When Be2Si3O8 (space group C2) is calculated with r²SCAN, the magnetic moment per formula unit is 0.00 μB.